DFT results

compound	symmetry	theory	AMSET-calculated electron mobility μe at 900 K [cm2/V·s]	(S²σ)_max (n-type, T = 900 K, AMSET) [μW/(cm K²)]	S (AMSET, ne = 10¹⁹ cm⁻³, T = 900 K) [μV/K]	peak n-type ZT at 900 K with an assumed lattice thermal conductivity	AMSET electron mobility along the second-best axis at 900 K [cm2/V·s]	polar optical phonon scattering rate of electrons in the pure crystal at 900 K [per ps]
CaAl2Sb2O7	R32	AMSET without the carriers' screening of phonons (r²SCAN's bands fitted to HSE06's, with spin-orbit coupling)	2	4.7	-498	0.35	3	782.8